{"formula": "CaIn₂As₂", "sg": "P6₃/mmc, hexagonal", "xc": "r2SCAN", "bulk modulus [GPa]": 53}
{"formula": "ZnTcO₃F₃", "sg": "R3, rhombohedral", "xc": "r2SCAN+rVV10", "bulk modulus [GPa]": 40}
{"formula": "BaRh2GeP", "sg": "I4mm", "xc": "PET-OMat-S (machine-learned potential)", "bulk modulus [GPa]": 75}
{"formula": "ordered In₀.₇₅Ga₀.₂₅Bi", "sg": "P4̄3m, cubic", "xc": "r2SCAN+rVV10", "bulk modulus [GPa]": 23}
{"formula": "PdSiSe₃", "sg": "C2/m, monoclinic", "xc": "r2SCAN+rVV10", "bulk modulus [GPa]": 26}
{"formula": "Ag₂InGaS₄", "sg": "I4̄, tetragonal", "xc": "r2SCAN", "bulk modulus [GPa]": 63}
{"formula": "Ta₂V₃Cu", "sg": "P6₃/mmc, hexagonal", "xc": "r2SCAN", "bulk modulus [GPa]": 206}
{"formula": "MoSi5Sn6", "sg": "P3m1", "xc": "MACE-MPA-0 (machine-learned potential)", "bulk modulus [GPa]": 66}
{"formula": "CaCl2-type calcium bromide", "xc": "r2SCAN+rVV10", "bulk modulus [GPa]": 26}
{"formula": "YFeZnGe₂", "sg": "P3m1, trigonal", "xc": "r2SCAN", "bulk modulus [GPa]": 82}
{"formula": "La₂Cu₃AlGe₄", "sg": "P4̄m2, tetragonal", "xc": "r2SCAN", "bulk modulus [GPa]": 96}
{"formula": "ScY4N5", "sg": "I4/m", "xc": "PET-MAD-S 1.6 (machine-learned potential)", "bulk modulus [GPa]": 151}
{"formula": "Ba₂Mn₂AlIn₅", "sg": "I4/mmm, tetragonal", "xc": "r2SCAN", "remark": "not the ground state", "bulk modulus [GPa]": 46}
{"formula": "ZnMoTeO6", "sg": "P21212", "xc": "r2SCAN+rVV10", "bulk modulus [GPa]": 71}
{"formula": "KAgZrS₃", "sg": "Cmcm, orthorhombic", "xc": "r2SCAN", "bulk modulus [GPa]": 39}
{"formula": "garnet-type La₃Sc₂Ga₃O₁₂", "xc": "r2SCAN", "bulk modulus [GPa]": 152}
{"formula": "ZnScRhO4", "sg": "Imma", "xc": "r2SCAN", "bulk modulus [GPa]": 180}
{"formula": "RhPd₂Pt₃", "sg": "P4/mmm, tetragonal", "xc": "r2SCAN", "bulk modulus [GPa]": 226}
{"formula": "Y₃Mg₃Rh₂Zn", "sg": "P6̄2m, hexagonal", "xc": "r2SCAN", "bulk modulus [GPa]": 75}
{"formula": "Rb2(NH3)2C2", "sg": "C2/m", "xc": "r2SCAN", "bulk modulus [GPa]": 19}
{"formula": "Ba₆Sc₂Al₄O₁₅", "sg": "P2/c, monoclinic", "xc": "r2SCAN", "bulk modulus [GPa]": 107}
{"formula": "HfPt5Sb2", "sg": "I4/mmm", "xc": "r2SCAN", "bulk modulus [GPa]": 55}
{"formula": "Mg3Zn3S4Se2", "sg": "P3m1", "xc": "PET-MAD-S 1.6 (machine-learned potential)", "bulk modulus [GPa]": 61}
{"formula": "Zr₂CrSi₂", "sg": "C2/m, monoclinic", "xc": "r2SCAN", "bulk modulus [GPa]": 138}